RbCuCrTe2Se (space group P2_1/m, #11) by r2SCAN+rVV10 → volume of the unit cell 327.0 Å³, number of atoms in the cell 12
La5CuBi3 (space group P6_3/mcm, #193) by r2SCAN meta-GGA → unit cell volume (18 atoms) 569.9 Å³
W2As3 (space group C2/m) by r2SCAN meta-GGA → cell volume V (Z = 4) 349.6 Å³
Ca2PdCuAl4 (space group Amm2, #38) by HSE06 hybrid DFT → unit-cell volume 314.1 Å³, number of formula units Z 2, volume per atom 19.63 Å³
ZrTiMo (space group P3m1, #156) by PET-OMAD-S (machine-learned potential) → unit cell volume (Z = 1) 52.09 Å³
magnesium sesquicarbide (space group Pnnm, #58) by BEEF-vdW → unit cell volume (Z = 2) 127.7 Å³
Li2Mn5F12 (space group C2/m) by r2SCAN+U → volume of the unit cell 431.3 Å³, number of atoms in the cell 38, volume per atom 11.35 Å³
indium β-alumina (InAl11O17) by r2SCAN meta-GGA → unit cell volume (58 atoms) 620.0 Å³
CsTlO2 (space group P4_12_12, #92) by r2SCAN+rVV10 → unit cell volume 336.0 Å³, number of atoms in the cell 16
Ag3Pt (space group Pm-3m, #221) by DFT (PBEsol) → cell volume (4 atoms) 64.41 Å³
Ca4MgCo3S8 (space group Fmm2) by PET-OMat-S (machine-learned potential) → volume of the conventional unit cell (Z = 4) 1233 Å³
B31 rhodium germanide by HSE06 hybrid DFT → volume of the unit cell (8 atoms) 120.1 Å³, volume per atom 15.01 Å³